Computed values

Formula; Space group; Functional; Result
trigonal Se₆SnTaTi; P3m1; HSE06+D3(BJ); "volume of the conventional unit cell 195.6 Å³; number of formula units Z 1"
LuPd3B; Pm-3m; PBEsol; volume of the conventional unit cell (Z = 1) 75.63 Å³
SnReSe4; P3m1; rev-vdW-DF2; "volume of the conventional unit cell 141.2 Å³; number of atoms in the cell 6"
wurtzite InN; -; PET-OMAD-S (machine-learned potential); "volume of the conventional unit cell (4 atoms) 62.13 Å³; volume per atom 15.53 Å³"
orthorhombic AsGa₂In₃P₄; Imm2; PBEsol; "volume of the conventional unit cell 474.1 Å³; number of formula units Z 2; volume per atom 23.71 Å³"
orthorhombic Ag₂Cl₃Na; Immm; PBEsol; "volume of the conventional unit cell 268.9 Å³; number of formula units Z 2"
orthorhombic MoP; Pnma; HSEsol; "volume of the conventional unit cell 111.5 Å³; number of atoms in the cell 8"
monoclinic C₁₈H₁₀S₂; P2₁/c; r2SCAN+rVV10; volume of the conventional unit cell (60 atoms) 612.6 Å³